[r2SCAN+U] F₅Mn₃O (No. 12), T = 300 K: lattice thermal conductivity = 4.9 W/(m K), lattice thermal conductivity κ_pure of isotopically pure material = 4.9 W/(m K), phonon thermal conductivity κph in grains of size 100 nm = 4.0 W/(m K), lattice component of thermal diffusivity = 1.7 mm²/s, isochoric volumetric heat capacity = 2.84 MJ/(m³ K), Cv-weighted anharmonic phonon linewidth as % of frequency = 2.9
[r2SCAN] SrCd₂ intermetallic (No. 74), (101) surface, top layer 2 Cd, then Sr: direction-averaged surface stress (tensile positive) = -0.3 N/m
[r2SCAN+rVV10] lanthanum magnesium antimonide (La₂Mg₂Sb₃) (No. 12): net spin moment with SOC = 0.16 μB per formula unit
[r2SCAN] cerium nickel silicide (CeNi₉Si₂) (No. 141): cell volume per atom = 12.0 Å^3/atom